Computed values

| formula | space group | method | alloy formation enthalpy from the P4/nbm parent compounds SrGaAlTe$_{4}$ and SrGaAlS$_{4}$ [meV per atom] |
|---|---|---|---|
| Sr$_{2}$Ga$_{2}$Al$_{2}$TeS$_{7}$ | #8 | WC | 19.32 |